Calculated properties

monoclinic Pb2YSbO6 (C2/m) by r²SCAN shifted to the HSE06 gap + SOC => photon energy hν at the 1 per micron onset of direct absorption 3.24 eV, theoretical absorption onset relative to the band gap 0.19 eV, photon energy hν at the 10 per micron onset of direct absorption 4.02 eV, α at 589 nm (direct transitions only) 0.00 per μm, ideal PCE at 0.5 μm absorber thickness (direct transitions only) 2.3 %
orthorhombic Li5SbS4 (Immm) by r²SCAN shifted to the HSE06 gap => theoretical absorption onset relative to the band gap 0.38 eV, photon energy hν at the 10 per micron onset of direct absorption 3.05 eV, α at 589 nm (direct transitions only) 0.00 per μm, ideal PCE at 0.5 μm absorber thickness (direct transitions only) 13.4 %
tetragonal Mn2Fe2IrPtAl2 (P-4m2) by r²SCAN => Pt 5d electron count per atom (filled states) 9.0, band center ε_5d − EF of occupied Pt states -4.33 eV, Al 3p electron count per atom (filled states) 2.6, band center ε_3p − EF of occupied Al states -3.98 eV
CsTaOCl4 (C2) by r²SCAN + SOC => spin splitting ΔEVB 5 meV, conduction-band spin splitting Δc 9 meV, conduction-band spin-splitting coefficient α 0.10 eV Å
orthorhombic SrSO3 (Pnma) by r²SCAN => zz component of the Sr electric-field-gradient tensor in its principal axis system -3.39 ×10²¹ V/m², ηQ(Sr) 0.14, Sr quadrupolar coupling constant CQ (absolute value) 25.0 MHz, position of the highest-frequency peak in the strontium NQR spectrum 4.16 MHz, zz component of the S electric-field-gradient tensor in its principal axis system -20.4 ×10²¹ V/m², ηQ(S) 0.01
orthorhombic La2OTe2 (Ibam), holes by HSE06 + SOC => Seebeck coefficient α for a doping density of 1e+18/cm³ at 600 K 471 uV/K, Seebeck coefficient α for a doping density of 1e+19/cm³ at 600 K 286 uV/K, Seebeck coefficient α for a doping density of 1e+20/cm³ at 600 K 125 uV/K, Seebeck coefficient α for a doping density of 1e+21/cm³ at 600 K 52 uV/K
monoclinic C12H12F8I2N2 (P21/c) by r²SCAN+rVV10 => E_hull 344 meV atom⁻¹, crystal binding energy relative to isolated atoms 4.41 eV/atom, mass density 2.38 g/cc, ΔEf with SOC -0.517 eV/atom
orthorhombic Ga2AlSb3 (Cmc21) by HISS => theoretical smallest valence-to-conduction band gap at the same k-point 1.243 eV